Simulation summary

When InGa3BAs5 in R3m, no. 160 is calculated with hybrid DFT (HSE06), the unit cell volume (hexagonal axes, Z = 3) is 663.3 Å³. We ran DFT-PBEsol on SnSi3 in P-4m2, no. 115 and found that its unit cell volume is 92.90 Å³ and its number of atoms in the cell is 4. When W2MoGe6 in C222, no. 21 is calculated with DFT (r2SCAN), the unit cell volume (Z = 2) is 271.0 Å³ and the volume per atom is 15.05 Å³. When InGe in F-43m is calculated with DFT-PBEsol, the unit cell volume is 227.2 Å³ and the number of formula units Z is 4. When CuPt-ordered InGaSb2 in R3m, no. 160 is calculated with optB86b-vdW, the unit cell volume (hexagonal axes, 12 atoms) is 389.0 Å³. We ran PET-OMat-S (machine-learned potential) on InAu2Sb3 in Imm2, no. 44 and found that its unit cell volume (12 atoms) is 347.1 Å³. We ran hybrid DFT (HSE06) on Zn3Al4Ga in R-3m and found that its unit cell volume (hexagonal axes, 24 atoms) is 386.0 Å³ and its volume per atom is 16.09 Å³. When NiPb in P4/nmm, no. 129 is calculated with DFT (r2SCAN), the unit cell volume is 830.8 Å³, the number of formula units Z is 20 and the volume per atom is 20.77 Å³. When WAlO4 in Pmmm, no. 47 is calculated with PET-OMAD-S (machine-learned potential), the unit cell volume is 122.3 Å³ and the number of atoms in the cell is 12. When In4NPBi2 in P3m1, no. 156 is calculated with DFT (r2SCAN) (remark: doubtful: this method may have relaxed the cell to another structure than the given one), the unit cell volume (8 atoms) is 227.0 Å³ and the volume per atom is 28.37 Å³. We ran DFT-PBEsol on α-NaS in P-62m, no. 189 and found that its unit cell volume is 264.5 Å³, its number of atoms in the cell is 12 and its volume per atom is 22.04 Å³. We ran hybrid DFT (HSE06) on Cs2TlVSe4 in I-42m and found that its unit cell volume (Z = 2) is 587.6 Å³ and its volume per atom is 36.72 Å³.